{"formula": "EuCu4P3", "sg": "No. 123", "xc": "DFT-PBEsol", "300 K current-weighted mean free path of conduction electrons [nm]": 14, "spin polarisation of the current towards the majority spin [%]": 46}
{"formula": "CoNi7", "sg": "No. 225", "xc": "DFT-PBEsol", "300 K current-weighted mean free path of conduction electrons [nm]": 68, "spin polarisation of the current towards the majority spin [%]": 88}